Simulation summary

1. monoclinic Sb2Te3 (antimony tritelluride) in C2/m, #12, free carriers (electrons): r2SCAN+SOC (remark: The undoped crystal's own electrons and holes change the coefficient by 10 μV/K or more up to 10¹⁹ per cm³ at 600 K and up to 10²⁰ at 900 K, and the second set's often at heavier doping and lower temperature too. Those values hang on the gap, and on giving electrons and holes the same relaxation time. r2SCAN usually makes a gap too narrow. HSE06 gives these bands a gap of 0.38 eV) highest power factor over relaxation time (300 K) 9.4 ×10¹⁰ W/(m K² s), highest power factor over relaxation time (600 K) 20 ×10¹⁰ W/(m K² s), highest power factor over relaxation time (900 K) 29 ×10¹⁰ W/(m K² s)
2. hexagonal Ba3(BO3)As in P63/mmc, #194, free carriers (electrons): HSE06+SOC highest power factor over relaxation time (300 K) 13 ×10¹⁰ W/(m K² s), highest power factor over relaxation time (600 K) 32 ×10¹⁰ W/(m K² s), highest power factor over relaxation time (900 K) 44 ×10¹⁰ W/(m K² s)
3. monoclinic SnTeSe4 in C2/m, #12, p-type carriers: r2SCAN+SOC (remark: The undoped crystal's own electrons and holes change the coefficient by 10 μV/K or more up to 10¹⁸ per cm³ at 300 K, up to 10¹⁹ at 600 K and up to 10²⁰ at 900 K, and the second set's often at heavier doping and lower temperature too. Those values, of which some even have their sign reversed, hang on the gap, and on giving electrons and holes the same relaxation time. r2SCAN usually makes a gap too narrow. HSE06 gives these bands a gap of 0.47 eV) highest power factor over relaxation time (with a coefficient of at least 100 microvolt per K, 300 K) 13 ×10¹⁰ W/(m K² s)
4. KMgBi in P4/nmm, electrons: r2SCAN+SOC (remark: The undoped crystal's own electrons and holes change the coefficient by 10 μV/K or more up to 10¹⁸ per cm³ at 900 K, and the second set's often at heavier doping and lower temperature too. Those values hang on the gap, and on giving electrons and holes the same relaxation time. r2SCAN usually makes a gap too narrow. HSE06 gives these bands a gap of 0.46 eV) highest power factor over relaxation time (with a coefficient of at least 100 microvolt per K, 900 K) 6.4 ×10¹⁰ W/(m K² s)
5. triclinic KSn(SO4)F in P-1, #2, p-type carriers: r2SCAN+SOC highest power factor over relaxation time (300 K) 5.9 ×10¹⁰ W/(m K² s), highest power factor over relaxation time (600 K) 15 ×10¹⁰ W/(m K² s), highest power factor over relaxation time (900 K) 21 ×10¹⁰ W/(m K² s)
6. orthorhombic SrGe6N8 in Imm2, #44, free carriers (electrons): r2SCAN+SOC highest power factor over relaxation time (300 K) 12 ×10¹⁰ W/(m K² s), highest power factor over relaxation time (600 K) 27 ×10¹⁰ W/(m K² s), highest power factor over relaxation time (900 K) 38 ×10¹⁰ W/(m K² s)
7. BaZrSi3O9 in P-6c2, electrons: r2SCAN+SOC highest power factor over relaxation time (300 K) 16 ×10¹⁰ W/(m K² s), highest power factor over relaxation time (600 K) 24 ×10¹⁰ W/(m K² s), highest power factor over relaxation time (900 K) 27 ×10¹⁰ W/(m K² s)
8. orthorhombic KNOF2 in Pnma, #62, free carriers (electrons): HSE06+SOC (remark: The electrons are so heavy that they may hop rather than move in bands, which the calculation assumes) highest power factor over relaxation time (300 K) 10 ×10¹⁰ W/(m K² s), highest power factor over relaxation time (600 K) 12 ×10¹⁰ W/(m K² s), highest power factor over relaxation time (900 K) 12 ×10¹⁰ W/(m K² s)
9. AgZn2GaO4 in I-42m, electrons: HSE06+SOC highest power factor over relaxation time (300 K) 2.0 ×10¹⁰ W/(m K² s), highest power factor over relaxation time (600 K) 5.7 ×10¹⁰ W/(m K² s), highest power factor over relaxation time (900 K) 10 ×10¹⁰ W/(m K² s)
10. trigonal K2SnAs2S6 in P-3, #147, p-type carriers: r2SCAN+SOC highest power factor over relaxation time (300 K) 19 ×10¹⁰ W/(m K² s), highest power factor over relaxation time (600 K) 31 ×10¹⁰ W/(m K² s), highest power factor over relaxation time (900 K) 38 ×10¹⁰ W/(m K² s)
11. SrSi2-type barium disilicide, p-type carriers: HSE06+SOC highest power factor over relaxation time (300 K) 12 ×10¹⁰ W/(m K² s), highest power factor over relaxation time (600 K) 30 ×10¹⁰ W/(m K² s), highest power factor over relaxation time (900 K) 41 ×10¹⁰ W/(m K² s)
12. hexagonal BaCuAs in P63/mmc, #194, p-type carriers: HSE06+SOC highest power factor over relaxation time (with a coefficient of at least 100 microvolt per K, 300 K) 2.7 ×10¹⁰ W/(m K² s)